SrSnSb in P4/nmm by r2SCAN+rVV10 -> ω_p 3.77 eV, v_F,rms 7.69 ×10⁵ m/s, figure of merit ρ_0λ 29.2 ×10⁻¹⁶ Ω m², plasma frequency along the direction where it is lowest 2.28 eV, ω_p,max 4.32 eV, product of resistivity and electron mean free path along the most favourable axis 23.9 ×10⁻¹⁶ Ω m²
P63/mmc Zn(0001) on Fm-3m Na2S(111), fit 3 by r2SCAN+rVV10 -> shortest interatomic distance across the interface 2.65 Å, interface dipole 2.23 eV
Ta4Ni2C in Fd-3m, No. 227 by r2SCAN meta-GGA (remark: without LO-TO splitting) -> highest optical phonon frequency at Γ 704 1/cm
CaLaMnSnO6 in P1, No. 1 by r2SCAN+U -> E_VBM − E_VBM(opposite spin) 1.49 eV, opposite-spin conduction band edge above the CBM 1.53 eV